[DD-RSH-CAM with spin-orbit coupling] SrWN3 (space group P21/c, No. 14): calculated energy gap = 1.82 eV
[DD-RSH-CAM] RbKLi2Se2 (space group P4mm, No. 99), +3% equibiaxial strain in (110): calculated energy gap = 4.12 eV
[DFT-HSE06] Ca2MgBi2 (space group Cmc21, No. 36): calculated energy gap = 0.73 eV
[DFT-HSE06] SnGeSe4 (space group I-4, No. 82): calculated energy gap = 2.22 eV
[DFT-r2SCAN] Fe6GeB2 (space group Immm): calculated energy gap = 0.00 eV
[DFT-HSE06] Tl3OCl (space group P63/mmc): calculated energy gap = 1.99 eV
[DFT-r2SCAN] MoCrSi4 (space group C2/m, No. 12): calculated energy gap = 0.00 eV
[DFT-HSE06] Cu2ZrTeS2 (space group C2/m, No. 12): calculated energy gap = 0.70 eV
[DFT-HSE06] In2Te5 (space group C2/m, No. 12): calculated energy gap = 1.10 eV
[DD-r²SCANH] CdSnGeZnS4 (space group Pm, No. 6): calculated energy gap = 1.54 eV
[r²SCAN+rVV10] Th3RuTe2 (space group C2/m, No. 12): calculated energy gap = 0.00 eV
[DFT-r2SCAN] orthorhombic Al2Mo3O12: calculated energy gap = 4.22 eV
[r²SCAN+U] CsFeO2 (space group Ima2): calculated energy gap = 3.71 eV
[HSE12s] PtTaNbTe6 (space group Cm, No. 8): calculated energy gap = 0.00 eV
[DFT-r2SCAN] V3Mo3Sn2 (space group R32), 1 + 1 superlattice: calculated energy gap = 0.00 eV
[DFT-HSE06] Ga6Sn(101) surface (space group P4/nbm, No. 125), 9.4 Å thick: calculated energy gap = 0.00 eV